Compound & Space group & Functional & Result \\
\hline
Ru₂VTi & No. 225 & r²SCAN & interband contribution to ε2 at 0.5 eV 69; interband contribution to ε2 at 0.75 eV 58; interband contribution to ε2 at 1 eV 32; interband contribution to ε2 at 1.25 eV 25; interband contribution to ε2 at 1.5 eV 27; interband contribution to ε2 at 2 eV 44 \\
MgRu3Si2 & P4/mmm & r²SCAN & interband contribution to ε2 at 0.5 eV 23; interband contribution to ε2 at 0.75 eV 23; interband contribution to ε2 at 1 eV 11; interband contribution to ε2 at 1.25 eV 11; interband contribution to ε2 at 1.5 eV 8.3; interband contribution to ε2 at 2 eV 7.9 \\
SrCaAg10 & Pmmm & r²SCAN & interband contribution to ε2 at 0.5 eV 25; interband contribution to ε2 at 0.75 eV 18; interband contribution to ε2 at 1 eV 19; interband contribution to ε2 at 1.25 eV 18; interband contribution to ε2 at 1.5 eV 15; interband contribution to ε2 at 2 eV 5.0 \\
Ti₂P & No. 139 & r²SCAN & interband contribution to ε2 at 3 eV 13; interband contribution to ε2 at 5 eV 11 \\